Computed values

## TaPd₄Au₄ (I4/mmm, no. 139)
r²SCAN results
mean Bader charge (Ta): 1.74 e
mean Bader charge (Pd): -0.18 e
mean Bader charge (Au): -0.25 e

## neptunium dioxide (Fm-3m, no. 225)
r²SCAN results
magnetisation: 0.87 T